Simulation summary

At the DFT (r2SCAN) level, Sr$_{2}$TiSiO$_{6}$ (P2$_{1}$, #4) shows a unit cell volume (Z = 8) of 1070 Å³ and a volume per atom of 13.38 Å³. At the r2SCAN-L level, K2Te (Fm-3m) shows a unit cell volume of 538.1 Å³ and a number of atoms in the cell of 12. According to PET-OMat-S (machine-learned potential), WMoO$_{6}$ (P4/n, #85) has a unit cell volume of 225.8 Å³ and a number of formula units Z of 2. At the r2SCAN+rVV10 level, Cr$_{2}$InC (R3m, #160) shows a unit cell volume (hexagonal axes) of 146.5 Å³ and a number of formula units Z of 3. According to vdW-DF3-opt1, ZnGaNO (Pmc2$_{1}$, #26) has a unit cell volume (8 atoms) of 93.25 Å³. At the PET-MAD-S 1.6 (machine-learned potential) level, SnGeSi (P3m1, #156) shows a unit cell volume (6 atoms) of 154.2 Å³. According to PET-OMat-S (machine-learned potential), Mn$_{3}$STe$_{2}$ (Imm2, #44) (remark: not the ground state) has a unit cell volume of 341.3 Å³ and a number of formula units Z of 2. At the HSE06+D3 level, K$_{13}$Cu$_{15}$Te$_{14}$ (P1, #1) shows a unit cell volume (42 atoms) of 1102 Å³. According to hybrid DFT (HSE06), BaIr$_{2}$BP (I4mm, #107) has a unit cell volume of 185.2 Å³, a number of formula units Z of 2 and a volume per atom of 18.52 Å³. According to PET-OMat-S (machine-learned potential), LaSi$_{2}$ (P4$_{3}$32, #212) has a unit cell volume (12 atoms) of 266.1 Å³. According to PET-OMat-S (machine-learned potential), IrPt$_{4}$Al$_{5}$ (P4/mmm, #123) has a unit cell volume of 145.3 Å³, a number of formula units Z of 1 and a volume per atom of 14.53 Å³. At the DFT-PBE level, double perovskite Ba2CdWO6 shows a unit cell volume of 606.9 Å³, a number of formula units Z of 4 and a volume per atom of 15.17 Å³.